Crystal  Symmetry  System  Functional  Remark  Magnetic moment per atom [Bohr magnetons per atom]
CFe2Zn  R3m, #160  -  r2SCAN  -  0.78
La2O12Re4Sr  Pmm2, #25  -  HSE06  -  0.00
Al2O6Se  P4_2/mnm, #136  -  r2SCAN  -  0.00
CsBe2I5  P31m  -  r2SCAN  -  0.00
LuNbO3  R-3, #148  -  r2SCAN  the magnetic order is undecided  0.07
tungsten hemiboride (W2B)  I4/m, #87  -  PBEsol  -  0.00
ZnAl2SnO6  C2/m  -  r2SCAN+rVV10  -  0.00
Br8Co2KPb  R-3, #148  -  r2SCAN+U+rVV10  -  0.00
TlAl2Br8  C2/m  -  r2SCAN+rVV10  -  0.06
Bi2La2O12Ti3  Aea2, #41  -  r2SCAN  -  0.00
trirutile CrO6Ta2  P4_2/mnm, #136  -  r2SCAN+U  -  0.44
CrNbP  P-62m, #189  -  r2SCAN  -  0.00
BiPo2Te3  Cmcm, #63  -  r2SCAN+rVV10  -  0.00
Mg3O2S  Pmc2_1, #26  -  r2SCAN+rVV10  -  0.00
Al2Mn2Si  P-3m1, #164  -  LDA  -  0.66
silicon(IV) selenide (SiSe2)  I-42d, #122  -  HSE06+D3  -  0.00
neodymium pyrosilicate (Nd2Si2O7)  C2/m, #12  -  r2SCAN  4f moments left out  0.00
PdAsS  P213  -  r2SCAN  -  0.00
Bi2CuTi8  C2/m, #12  -  r2SCAN  -  0.00
CuMnS4Tl2  Fddd, #70  -  r2SCAN  -  0.00
AcBO3  P2_1/m, #11  -  r2SCAN  -  0.00
Ge6HoMn6  P6/mmm, #191  -  r2SCAN  4f moments left out  0.00
Fe4Ga  I4/m  -  r2SCAN  -  2.08
FeIr3Ru2  P2_1/m, #11  -  r2SCAN  -  0.00
scacchite (manganous chloride)  R-3m, #166  -  AM05  it relaxed far from the starting structure; in its own antiferromagnetic order  0.00
O16P4SbV3  Pm, #6  -  r2SCAN+U  -  0.25
CoInLaO5  P-1, #2  -  r2SCAN+U  -  0.00
Nb8Mn  I4/mmm  -  r2SCAN  -  0.19
Cu2Ni2ScZn  Cmmm, #65  -  PBEsol  -  0.00
CF2Gd2  P-3m1, #164  -  r2SCAN  -  0.00
Cs2Pt  P63/mmc  -  r2SCAN+rVV10  -  0.00
MnB4  Immm  +1.2% biaxial strain in the (100) plane  PBEsol  -  0.11